Calculated properties

monoclinic ZnCr2(PO4)2 in C2/c by r2SCAN+U => volume of the conventional unit cell 1266 Å³, number of formula units Z 8
monoclinic PbIn2NpCl8 in P2/m by r2SCAN+rVV10 => volume of the conventional unit cell (Z = 1) 374.2 Å³, volume per atom 31.18 Å³